DFT results

## ZrAgInGa (Pmmm)
DFT (r2SCAN) results
average QTAIM charge of Zr: 1.34 e
average QTAIM charge of Ag: -0.63 e
average QTAIM charge of In: -0.15 e
average QTAIM charge of Ga: -0.56 e

## In$_2$PdRh (No. 225)
r2SCAN+rVV10 results
atomic volume: 16.7 Å³/atom

## TiLi$_2$Na$_2$O$_4$ (No. 12)
DFT (r2SCAN) results
formation energy from the elements: -2.41 eV atom⁻¹

## GaMn$_7$N$_2$ (No. 123)
r2SCAN + SOC results
N orbital moment for magnetization along the c axis: -0.002 μB
orbital moment μ$_L$ of N for spins parallel to the a axis: -0.001 μB

## monoclinic HfO$_2$, magnesium–niobium defect pair (Mg$_\text{Hf}$–Nb$_\text{Hf}$)
hybrid DFT (HSE06) results
double acceptor level (-/2-) above E$_v$: 4.28 eV
double acceptor level (-/2-) below E$_c$: 1.41 eV
triple acceptor level (2-/3-) above E$_v$: 5.02 eV
triple acceptor level (2-/3-) below E$_c$: 0.66 eV

## Y$_3$Al$_5$O$_{12}$(110) with a RuAl(110) overlayer
r2SCAN+rVV10 results
shortest film–substrate distance: 1.91 Å

## α-Bi$_2$Pd (No. 12)
PBEsol + SOC results
energy below which phonons contribute half of the electrical resistivity at 77 K: 7.2 meV

## MoFeF$_6$ (No. 13)
r2SCAN+U results
maximum local magnetic moment: 4.08 μB
magnetic polarization J: 0.15 T
magnetic energy difference ΔE = E$_{other}$ − E$_{FM}$ (lowest-energy other order): -56 meV per magnetic atom

## VPbCaCl$_6$ (No. 163)
r2SCAN+U+rVV10 shifted to the HSE06 gap results
refractive index in the long-wavelength limit: 1.87
electronic dielectric constant: 3.51
refractive index at a wavelength of 589 nm: 1.92
long-wavelength birefringence: 0.015
Δn at 589 nm: 0.014
Abbe number (ν$_d$): 25

## Zn2SiS2 (Pmn21)
DFT (r2SCAN) results
formation energy from the elements: -0.76 eV atom⁻¹

## ReRb$_2$ClF$_5$ (No. 107)
DFT (r2SCAN) results
E$_{hull}$: 40 meV atom⁻¹
cohesive energy per atom: 4.19 eV atom⁻¹
theoretical density: 4.50 g/cm3
formation enthalpy with spin-orbit coupling: -2.541 eV atom⁻¹

## AmB$_2$O$_4$Cl (No. 2)
DFT (r2SCAN) results
effective density of states at the valence band edge at 300 K: 1.6e+21 cm⁻³
splitting between the top valence band and the next same-spin band: 0.01 eV
energy separation between the spin-up and spin-down valence-band maxima: 1.11 eV

## NaLiCoCl4 (C2)
r2SCAN+U+rVV10 results
3d orbital population per Co atom (occupied states): 7.2
DOS-weighted average of E − E$_{VBM}$ over occupied Co 3d states: -2.81 eV
3p orbital population per Cl atom (occupied states): 5.7
DOS-weighted average of E − E$_{VBM}$ over occupied Cl 3p states: -1.72 eV

## phosphorus replacing silicon at the interface of TiC(111) with 4H-SiC(0001), 3.05·10¹⁴ at./cm²
hybrid DFT (HSE06) results
remark: a lone dopant may differ; an idealized interface; the same calculation in r2SCAN failed its lab check on Si and Ge
substitutional site energy on the Si site in the interior of 4H-SiC, relative to the main interface site: 1.71 eV
E(Si site, 3rd atomic layer of 4H-SiC) − E(main interface site): 0.85 eV
E(Si site, 1st atomic layer of 4H-SiC) − E(main interface site): 0.00 eV

## BaAg2GeSeS3 (Cm)
r2SCAN+rVV10 results
energy separation between the two highest valence bands: 1.35 eV

## Cs$_2$Te$_2$ (No. 55)
HSE06 + SOC results
undoped electrical conductivity over relaxation time at 900 K: 0.00016 ×10¹⁸ per Ω m s